First-principles data

Formula; Space group; Functional; Result
Co1 Hf1 Ni1 Ta1; Amm2, No. 38; HSE12s; "volume of the conventional unit cell 119.2 Å³; number of formula units Z 2"
Al2 Ca1 Mg3 Na2 S8; P1, No. 1; r²SCANh; "volume of the conventional unit cell 379.8 Å³; number of formula units Z 1"
Ru1 Zn4; I4/m, No. 87; r²SCAN; "volume of the conventional unit cell 136.3 Å³; number of atoms in the cell 10; volume per atom 13.63 Å³"
Au1 In2 Ti1; P4/mmm, No. 123; SevenNet-0 (machine-learned potential); volume of the conventional unit cell (4 atoms) 79.50 Å³